DFT results

1. Ga₂Zn₂Hf (Cmcm): r2SCAN electrons per atom (filled shells, Hf 5d) 3.5, band centre from the Fermi level (filled shells, Hf 5d) -2.34 eV, electrons per atom (filled shells, Zn 3d) 10, band centre from the Fermi level (filled shells, Zn 3d) -7.82 eV, electrons per atom (filled shells, Ga 4s) 1.1, band centre from the Fermi level (filled shells, Ga 4s) -6.36 eV
2. K4ZnO3 (P-1): r2SCAN electrons per atom (filled shells, K 3p) 6.0, band centre from the valence band top (filled shells, K 3p) -13.23 eV, electrons per atom (filled shells, Zn 3d) 9.9, band centre from the valence band top (filled shells, Zn 3d) -5.07 eV, electrons per atom (filled shells, O 2p) 5.3, band centre from the valence band top (filled shells, O 2p) -1.06 eV